Computed values

Within r²SCAN, W2Mn5AlB2 (P4/mbm) is found to have a density of states at the Fermi level of 0.53 per eV per atom.

Within r²SCAN, AuCuGa (P4$_2$/mmc, #131) is found to have a density of states at the Fermi level of 0.28 per eV per atom.

Within r²SCAN+U, hollandite Cr$_4$KO$_8$ is found to have a density of states at the Fermi level of 0.22 per eV per atom.

Within r²SCAN, alpha-Sn (Fd-3m, #227) is found to have a density of states at the Fermi level of 0.015 per eV per atom.

Within r²SCAN, Zr (R-3m, #166) is found to have a density of states at the Fermi level of 1.02 per eV per atom.

Within r²SCAN, CrMnV (I4mm, #107) is found to have a density of states at the Fermi level of 0.25 per eV per atom.

Within r²SCAN, B$_4$LuRh$_4$ (I4$_1$/acd, #142) is found to have a density of states at the Fermi level of 0.52 per eV per atom.

Nb$_2$PtV (P4$_2$/mmc, #131) was studied in r²SCAN, where its density of states at the Fermi level equals 0.92 per eV per atom.

AlAu$_2$Pd$_5$ (I4/mmm, #139) was studied in r²SCAN, where its density of states at the Fermi level equals 0.76 per eV per atom.

Within r²SCAN, Nb2Se2S (P21/m) is found to have a density of states at the Fermi level of 0.37 per eV per atom.

Within r²SCAN, AgCu$_7$ (C2/m, #12) is found to have a density of states at the Fermi level of 0.27 per eV per atom.

BaAu (Fm-3m) was studied in r²SCAN, where its density of states at the Fermi level equals 0.64 per eV per atom.

Within r²SCAN, AuSnSrZn$_2$ (Imm2, #44) is found to have a density of states at the Fermi level of 0.41 per eV per atom.

BaP$_2$Rh$_2$ (I4/mmm, #139) was studied in r²SCAN, where its density of states at the Fermi level equals 0.65 per eV per atom.

Cu$_5$Y$_6$ (Immm, #71) was studied in r²SCAN, where its density of states at the Fermi level equals 0.68 per eV per atom.

Within r²SCAN, Sn$_5$Y$_2$ (Pmmn, #59) is found to have a density of states at the Fermi level of 0.37 per eV per atom.